First-principles data

formula; space group; case; method; remark; result; lab value
Pd2Ag5Au5; C2/m; -; DFT-r2SCAN; -; "imaginary part of the interband dielectric function at 0.5 eV 76; imaginary part of the interband dielectric function at 0.75 eV 33; imaginary part of the interband dielectric function at 1 eV 23; imaginary part of the interband dielectric function at 1.25 eV 15; imaginary part of the interband dielectric function at 1.5 eV 12; imaginary part of the interband dielectric function at 2 eV 9.8"; -
Cs2MnNbSe4; Fddd; -; r2SCAN+rVV10; -; "electric field gradient V_zz at Se 2.05 ×10²¹ V/m²; asymmetry parameter of the electric field gradient at Se 0.33"; -
orthorhombic germanium selenide (001) covered by cubic copper tantalum selenide (110); -; -; r2SCAN+rVV10; -; "work of separation 0.50 J/m²; d_min (film–substrate) 2.29 angstrom; interface dipole (ID) 0.54 eV"; -
Nb2TaAl; P4/mmm; -; DFT-r2SCAN; -; "elastic modulus C13 120.4 GPa; elastic modulus C33 273.3 GPa; elastic modulus C44 66.71 GPa; Poisson's ratio (Hill) 0.325; longitudinal wave speed c_L in a polycrystal 5.316 km s⁻¹; transverse sound velocity v_t of the polycrystalline aggregate 2.705 km s⁻¹"; -
In4Al3P4As3; R3m; -; DFT-HSE06; -; calculated direct gap E_g,dir 1.554 eV; -
BaCaMgSb2; Cmc21; -; r2SCAN+rVV10 and r2SCAN; -; "electron Fröhlich coupling constant 0.817; stabilisation energy of the electron polaron 16 meV; electron polaron effective mass 0.36 m₀; hole Fröhlich coupling constant 0.803; polaron binding energy for holes 16 meV; m* (hole polaron) 0.37 m₀"; -
MnZn3O4; P-43m; -; PBEsol+SOC; doubtful: it includes the strain energy of another functional's geometry; excess enthalpy over a mechanical mixture of F-43m ZnO and F-43m MnO -19.93 meV per atom; -
Ti3Cu4Sn2; P-62m; -; DFT-r2SCAN; doubtful; "basal-plane resistivity due to electron-phonon scattering at 300 K 288.3 uOhm cm; e-ph resistivity at 300 K (I ∥ c) 98.52 uOhm cm; dimensionless electron–phonon coupling λ_el-ph 0.439; electron mean free path (EMFP) at 300 K 1.992 nm"; -
magnesium selenate; Cmcm; -; DFT-r2SCAN; -; E_form -1.57 eV atom⁻¹; MgSeO4 (phase not stated): formation enthalpy -968.51 kJ/mol (298 K)
PuBr2F; P63/mmc; -; r2SCAN+rVV10; -; "energy of exfoliation 12.6 meV Å⁻²; E_exfol/atom 46 meV per atom; single-layer ionisation potential 5.99 eV"; -
marshite (cuprous iodide); -; -; revPBE+D3; -; bulk elastic modulus 48 GPa; bulk modulus 35.5 GPa
FrTl3Cl8; P-3m1; -; r2SCAN+rVV10; -; "Tl 6s orbital occupancy per atom 1.3; Tl 6s-band center vs. VBM (occupied states) -4.06 eV; Tl 6p orbital occupancy per atom 1.1; Cl 3p orbital occupancy per atom 5.4; Cl 3p-band center vs. VBM (occupied states) -1.11 eV"; -
wurtzite gallium antimonide; P63mc; point defect V_{Ga}, in the growth that favours it most; r2SCAN+rVV10 with HSE06 band edges; -; "charge-state +1 formation energy (E_F at the VB maximum) 2.59 eV; charge-state 0 formation energy (E_F at the VB maximum) 2.07 eV; charge-state -1 formation energy (E_F at the VB maximum) 2.10 eV; charge-state -2 formation energy (E_F at the VB maximum) 2.21 eV; charge-state -3 formation energy (E_F at the VB maximum) 2.58 eV"; -
calcia; P63/mmc; -; DFT-PBEsol; -; calculated direct gap E_g,dir 3.422 eV; CaO (phase not stated): smallest direct gap 6.88 eV (2 K, at X)
Ac3ThBi4; C2/m; -; DFT-r2SCAN; -; "crystal density 9.32 g cm⁻³; E_hull (compound itself excluded from the hull) -5 meV per atom; cohesive energy per atom 4.37 eV atom⁻¹; DOS at E_F 0.32 per eV per atom"; -
Sb2AsTe; R-3m; -; r2SCAN+rVV10; -; "real part ε_1 of the complex permittivity for 633 nm light -37; imaginary part of the dielectric constant at a wavelength of 633 nm 13"; -